DFT results

r²SCAN+rVV10 with HSE06 band edges predicts that the Ga vacancy (V_Ga) in ordered In₀.₂₅Ga₀.₇₅Se (space group No. 186) (Wyckoff position 2a at (0, 0, 0.08), chemical potentials most favourable to the defect) has a formation energy ΔE_f with the Fermi level at the center of the bandgap of 0.96 eV. r²SCAN+U and HSE06 gives Ca₆Co₃FeO₁₂ (space group No. 5) a wavenumber of the most intense infrared band of 328 cm⁻¹, an integrated IR intensity (strongest peak) of 3038 km/mol, a total IR intensity of 14769 km/mol and a maximum polar LO phonon wavenumber of 676 cm⁻¹. r2SCAN gives ordered LaCuSn₀.₅Si₀.₅ (space group No. 187) a main component V_zz of the EFG tensor at Si of -1.67 ×10²¹ V/m² and an asymmetry parameter of the electric field gradient at Si of 0.00. r2SCAN gives AgMoPd₆ (space group No. 123) a DOS(E_F) of 0.55 per eV per atom. HSE06 gives BiCl₈Mn₂Na (space group No. 10) a magnitude of the largest Mn magnetic moment within atomic spheres of 4.48 Bohr magnetons. r²SCAN+rVV10 gives AuCsS₃Sn (space group No. 12) an electron density-of-states effective mass of 0.84 m_e, an effective conduction band density of states (300 K) of 1.9e+19 cm^-3, an energy of the next conduction band above the lowest one of 0.09 eV, a valence-band hole effective mass of 1.1 m_e, a density-of-states mass m_d* for holes of 2.4 m_e and a 300 K effective density of valence-band states N_V of 9.3e+19 cm^-3. HSE06 predicts that CrHO₈Se₃ (space group No. 14) has a magnitude of the largest Cr magnetic moment within atomic spheres of 2.45 Bohr magnetons. r2SCAN predicts that Y4Co7Sn6 (space group Im-3m) has a maximum sphere-projected spin moment of 1.65 Bohr magnetons. HSE06 gives MoO₉TiV₄ (space group No. 147) a magnetic moment of 0.0 μ_B/atom. r2SCAN predicts that Ba₄InPt (space group No. 11) has a main component V_zz of the EFG tensor at In of -6.18 ×10²¹ V/m², an asymmetry parameter of the electric field gradient at In of 0.26, an In NQCC (absolute value) of 115 MHz and a highest nuclear quadrupole resonance frequency of indium of 19.1 MHz. r²SCAN+rVV10 predicts that GeSe₃Sr (space group No. 14) has a main component V_zz of the EFG tensor at Sr of 3.05 ×10²¹ V/m², an asymmetry parameter of the electric field gradient at Sr of 0.43, a Sr NQCC (absolute value) of 22.5 MHz, a highest nuclear quadrupole resonance frequency of strontium of 3.69 MHz, a main component V_zz of the EFG tensor at Ge of -5.82 ×10²¹ V/m² and an asymmetry parameter of the electric field gradient at Ge of 0.29. r2SCAN gives a-Ge-Se-Te (39 at.% Se and 19 at.% Te, balance Ge) (remark: a learned potential made the glass) an ε_s of 18.491. HSE06 predicts that MgMnO₆Y₂ (space group No. 12) has a magnitude of the largest Mn magnetic moment within atomic spheres of 2.59 Bohr magnetons. PBEsol gives LuAgTeSe (space group P2/m) a calculated band gap of 0.3 eV. r²SCAN+rVV10 gives O₈S₂Sn (space group No. 12) a calculated minimum direct band gap of 3.75 eV and a calculated SOC-corrected band gap of 3.76 eV. GLLB-SC gives Mg2SnGeP4 (space group I-4) (remark: doubtful) an electron effective mass of 0.50 m_e. r²SCAN+U predicts that the (010) surface of AgF₃Ni (space group No. 63) (Ag termination above 2 F, from the bulk band edges) has an E_vac − E_VBM of 5.3 eV. PBEsol predicts that B19 NiTi (space group No. 51) (remark: doubtful: it relaxed to a cell whose proportions differ from the given one's by over 8%; without LO-TO splitting) has a highest-frequency Γ mode without LO–TO splitting of 265 cm⁻¹. r2SCAN gives ClEuHfO₃ (space group No. 12) a VBM offset between the two spin channels of 0.53 eV and a conduction band edge splitting ΔE_c between spin channels of 3.89 eV. PBEsol+DMFT predicts that RuAu6Al (space group P4/mmm) has a largest screened d-shell local moment in the paramagnetic phase of 0.688 Bohr magnetons, a largest instantaneous d-shell moment m_inst of 1.661 Bohr magnetons and a ratio of the quasiparticle effective mass to the band mass of 1.567. r2SCAN gives Au₅Ca (space group No. 191) a heat of formation of -0.4 eV per atom. r²SCAN+rVV10 predicts that cubic YMg(100) deposited on monoclinic CuAl(001) has an ideal work of separation (W_sep) of 3.07 J m⁻², a minimum interfacial distance of 2.65 Å and a contact potential difference Φ(YMg) − Φ(CuAl) of -1.45 eV. r²SCAN+rVV10 with HSE06 band edges gives an Al-on-Zn substitution (Al_Zn) in ordered Mg₀.₇₅Zn₀.₂₅Te (space group No. 215) (optimal growth conditions for forming the defect) a defect formation energy at the valence band maximum (q = +1) of -1.37 eV and a defect formation energy at the valence band maximum (q = -1) of 3.71 eV. PET-OMat-S (machine-learned potential) predicts that EuSSe (space group No. 8) has a transverse elastic wave velocity in the polycrystal of 1.780 km/s and a Debye temperature (elastic) of 198.0 K.